First-principles data

Crystal	Space group	Functional	Remark	Result
LaIr2Al2	P4/nmm	DFT (r2SCAN)	-	conventional cell volume 188.9 Å³; number of atoms in the cell 10; volume per atom 18.89 Å³
CaMgAl4	F-43m	DFT (LDA)	-	conventional cell volume 461.7 Å³; number of atoms in the cell 24
AgNi(SO4)2	P-1, #2	r2SCAN+U	-	conventional cell volume 300.0 Å³; number of atoms in the cell 24
Fe3CoSn8	P422	PET-OMat-S (machine-learned potential)	not the ground state	conventional cell volume (Z = 1) 229.9 Å³
aluminum monoselenide	R3m, #160	r2SCAN+D3(BJ)	-	conventional cell volume (hexagonal axes) 298.2 Å³; number of atoms in the cell 12
MgIn2CuAl3Ge2	Amm2, #38	DFT-PBEsol	-	conventional cell volume (18 atoms) 332.5 Å³
β-nickel pyroarsenate	C2/m, #12	DFT (r2SCAN)	-	conventional cell volume (22 atoms) 253.4 Å³
Pt2IrO6	Pmn21, #31	DFT (r2SCAN)	-	conventional cell volume 384.8 Å³; number of atoms in the cell 36